First-principles data

Formula	Space group	System	Theory	Result
La4Pd2Zn2BC	I4/mmm	-2.4% uniaxial strain along [100]	PBEsol+DMFT	electronic heat capacity coefficient γ 14.45 mJ/(mol K²)
NiPtGa6	#12	-	r2SCAN meta-GGA	energy above hull 82 meV/atom; cohesive energy 3.72 eV/atom; states at Fermi level 0.35 per eV per atom; unenhanced Sommerfeld coefficient 6.64 mJ/(mol K²); density 8.20 g/cm³; formation energy with spin-orbit coupling -0.293 eV/atom
Nb4N5(110) slab	#87	4.8 Å thick layer	PBEsol+DMFT	electronic heat capacity coefficient γ 6.984 mJ/(mol K²)
La3PtTe2	#139	-	r2SCAN+rVV10	energy above hull 71 meV/atom; cohesive energy 5.54 eV/atom; states at Fermi level 0.97 per eV per atom; unenhanced Sommerfeld coefficient 13.68 mJ/(mol K²); density 7.47 g/cm³; formation energy with spin-orbit coupling -1.558 eV/atom
Zr2Rh2In	#127	-	r2SCAN meta-GGA	energy above hull 7 meV/atom; cohesive energy 5.72 eV/atom; states at Fermi level 0.59 per eV per atom; unenhanced Sommerfeld coefficient 6.95 mJ/(mol K²); density 8.95 g/cm³
Sc2Pt2Au	#127	-	r2SCAN meta-GGA	energy above hull 40 meV/atom; cohesive energy 5.68 eV/atom; states at Fermi level 0.66 per eV per atom; unenhanced Sommerfeld coefficient 7.70 mJ/(mol K²); density 12.28 g/cm³; formation energy with spin-orbit coupling -1.097 eV/atom
MgGePN	#24	-	PET-OMAD-S (machine-learned potential)	mean linear thermal expansion coefficient at 300 K 6.126 10⁻⁶/K; mean Grüneisen parameter at 300 K 0.764; heat capacity at constant pressure at 300 K 81.20 J/(mol K); entropy at 298.15 K 86.24 J/(mol K)
AuSb	#225	-	r2SCAN+rVV10, harmonic, at constant volume	harmonic heat capacity at 298 K by r2SCAN 49.0 J/(mol K)